DFT results

When Al4 Au3 Pt1 Y2 (P4̄m2) is calculated with r2SCAN, the DOS at E_F is 0.42 per eV per atom. We ran r2SCAN on La3 Pd1 Sn3 (C2/m) and found that its DOS at E_F is 0.61 per eV per atom. We ran r2SCAN on Al3 Ga2 Sr2 (C2/m) and found that its DOS at E_F is 0.40 per eV per atom. We ran r2SCAN on ordered Hf₀.₅Zr₀.₅Co (Fm3̄m) and found that its DOS at E_F is 0.46 per eV per atom. We ran r2SCAN on Al3 As1 Ni12 (P4/mmm) and found that its DOS at E_F is 0.50 per eV per atom. When V9Au2Al (Pmmm) is calculated with r2SCAN, the DOS at E_F is 0.99 per eV per atom. When La2Pd5Zn3 (Ibam) is calculated with r2SCAN, the DOS at E_F is 0.48 per eV per atom. We ran r2SCAN on AgAuSb (F-43m) and found that its DOS at E_F is 0.33 per eV per atom. We ran r2SCAN on In1 Pt1 Tb1 (P6̄2m) and found that its DOS at E_F is 0.81 per eV per atom. When Pt1 Rh1 Y1 Zn1 (F4̄3m) is calculated with r2SCAN, the DOS at E_F is 0.54 per eV per atom. When Ca3GdTi4O12 (Pm) is calculated with r2SCAN+U, the DOS at E_F is 0.16 per eV per atom. When CrNi2Pt9 (P4/mmm) is calculated with r2SCAN, the DOS at E_F is 1.27 per eV per atom. When Ir2 Y2 Zr3 (C2/m) is calculated with r2SCAN, the DOS at E_F is 0.97 per eV per atom. When Cu3 Fe1 Pt4 (P4/mmm) is calculated with r2SCAN, the DOS at E_F is 0.31 per eV per atom. When Au4 Cu1 Mg5 (P4/mmm) is calculated with r2SCAN, the DOS at E_F is 0.28 per eV per atom. We ran r2SCAN on Ba2PtCuAl4 (Amm2) and found that its DOS at E_F is 0.50 per eV per atom. We ran r2SCAN on Nb1 Pt1 Ru1 Ta1 (Pmmm) and found that its DOS at E_F is 0.76 per eV per atom. When Au2 Ga4 Pd1 (C2/m) is calculated with r2SCAN, the DOS at E_F is 0.26 per eV per atom. When C19 Er10 Ru10 (Cm) is calculated with r2SCAN, the DOS at E_F is 0.34 per eV per atom. When Cu3 Ni3 Pt2 (Pmmm) is calculated with r2SCAN, the DOS at E_F is 0.74 per eV per atom. We ran r2SCAN on Cd1 Pt6 Zr1 (P4/mmm) and found that its DOS at E_F is 0.73 per eV per atom. We ran r2SCAN+rVV10 on Ca3LaY2Te6 (C2/m) and found that its DOS at E_F is 0.44 per eV per atom. When Al2 Ca1 Ni2 (P4/nmm) is calculated with r2SCAN, the DOS at E_F is 0.56 per eV per atom. When RbKPb2Bi2 (Imm2) is calculated with r2SCAN+rVV10, the DOS at E_F is 0.20 per eV per atom. We ran r2SCAN on Ca1 Si3 Sr4 (I4/mcm) and found that its DOS at E_F is 0.15 per eV per atom. We ran r2SCAN on Gd1 Ni1 Sb2 (P4/nmm) and found that its DOS at E_F is 0.55 per eV per atom. We ran r2SCAN on Ag1 Au2 Cu5 (Pbam) and found that its DOS at E_F is 0.27 per eV per atom. We ran r2SCAN on Y3RhPt2In3 (P-62m) and found that its DOS at E_F is 0.80 per eV per atom. When As4 Cu8 Sr1 (I4/m) is calculated with r2SCAN, the DOS at E_F is 0.28 per eV per atom. When Cu2Sb-type Mn₂Sb is calculated with r2SCAN, the DOS at E_F is 0.53 per eV per atom. When Hf6CrRu5 (Immm) is calculated with r2SCAN, the DOS at E_F is 0.39 per eV per atom. We ran r2SCAN on Mo1 Ta3 Zn8 (P3m1) and found that its DOS at E_F is 0.37 per eV per atom.